Computed values

Calculations on KI [Fm-3m] with r2SCAN+rVV10 yield an E<sub>hull</sub> of 0.0 meV/atom, a cohesive energy of the solid of 2.88 eV atom⁻¹, a density ρ of 3.21 g/cm³ and a formation enthalpy with spin-orbit coupling of -1.680 eV atom⁻¹. Measurements on it find a cohesive energy of 124 kcal/mol, a density of 3.13 g/cm³ (theoretical density) and a formation enthalpy of -327.9 kJ/mol (298 K).
Calculations on C6H6Cl2FeN2S2 [C2/c] with r2SCAN+rVV10 yield an E<sub>hull</sub> of 281 meV/atom, a cohesive energy of the solid of 4.57 eV atom⁻¹ and a density ρ of 2.11 g/cm³.
With r2SCAN+U, we obtain for Ba2EuPuO6 [P21/c] an E<sub>hull</sub> of 0.0 meV/atom and a density ρ of 7.64 g/cm³.
With r2SCAN+rVV10, we obtain for C<sub>2</sub>H<sub>6</sub>OS [P2<sub>1</sub>/c, monoclinic] an E<sub>hull</sub> of 153 meV/atom, a cohesive energy of the solid of 3.83 eV atom⁻¹ and a density ρ of 1.37 g/cm³.
Calculations on C<sub>12</sub>H<sub>13</sub>N<sub>2</sub>O<sub>8</sub>V [P-1, triclinic] with r2SCAN+rVV10 yield an E<sub>hull</sub> of 180 meV/atom, a cohesive energy of the solid of 5.07 eV atom⁻¹ and a density ρ of 1.77 g/cm³.
With r2SCAN+rVV10, we obtain for AuK<sub>6</sub>Cl<sub>5</sub> [C2/m, monoclinic] an E<sub>hull</sub> of 30 meV/atom, a cohesive energy of the solid of 3.25 eV atom⁻¹, a density ρ of 2.70 g/cm³ and a formation enthalpy with spin-orbit coupling of -1.910 eV atom⁻¹.
Calculations on Na<sub>2</sub>KPOS<sub>3</sub> [Cm, monoclinic] with r2SCAN yield an E<sub>hull</sub> of 26 meV/atom, a cohesive energy of the solid of 3.68 eV atom⁻¹ and a density ρ of 2.16 g/cm³.
Calculations on PbCuCmSe3 [Cmcm] with r2SCAN+rVV10 yield an E<sub>hull</sub> of 13 meV/atom, a cohesive energy of the solid of 4.37 eV atom⁻¹, a density ρ of 8.52 g/cm³, a total magnetic moment of 0.00 μB per formula unit and a formation enthalpy with spin-orbit coupling of -1.071 eV atom⁻¹.
With r2SCAN, we obtain for BaCu8Mg2V6O26 [Pm] an E<sub>hull</sub> of 19 meV/atom, a cohesive energy of the solid of 5.21 eV atom⁻¹ and a density ρ of 4.46 g/cm³.
Calculations on Cr<sub>2</sub>Ba<sub>3</sub>H<sub>12</sub> [P-3m1, trigonal] with r2SCAN yield an E<sub>hull</sub> of 11 meV/atom, a cohesive energy of the solid of 2.85 eV atom⁻¹ and a density ρ of 3.72 g/cm³.
Calculations on KTeS<sub>3</sub> [P-1, triclinic] with r2SCAN+rVV10 yield an E<sub>hull</sub> of 17 meV/atom, a cohesive energy of the solid of 3.05 eV atom⁻¹, a density ρ of 3.10 g/cm³ and a formation enthalpy with spin-orbit coupling of -0.508 eV atom⁻¹.
With r2SCAN+rVV10, we obtain for CeLa<sub>2</sub>Cs<sub>2</sub>Se<sub>6</sub> [C2/m, monoclinic] an E<sub>hull</sub> of 49 meV/atom, a cohesive energy of the solid of 4.79 eV atom⁻¹ and a density ρ of 4.64 g/cm³.
With r2SCAN+U+rVV10, we obtain for V<sub>2</sub>O<sub>2</sub>H<sub>2</sub>BrCl [P3m1, trigonal] an E<sub>hull</sub> of 70 meV/atom and a density ρ of 3.80 g/cm³.
With r2SCAN+rVV10, we obtain for CeSrAsP [R3m, rhombohedral] an E<sub>hull</sub> of 7 meV/atom, a cohesive energy of the solid of 4.73 eV atom⁻¹ and a density ρ of 5.06 g/cm³.
With r2SCAN+U, we obtain for CoSrBaF<sub>6</sub> [P-31c, trigonal] an E<sub>hull</sub> of 108 meV/atom and a density ρ of 4.08 g/cm³.
With r2SCAN+rVV10, we obtain for C<sub>12</sub>H<sub>14</sub>O<sub>4</sub>S [P2<sub>1</sub>, monoclinic] an E<sub>hull</sub> of 191 meV/atom, a cohesive energy of the solid of 4.79 eV atom⁻¹ and a density ρ of 1.47 g/cm³.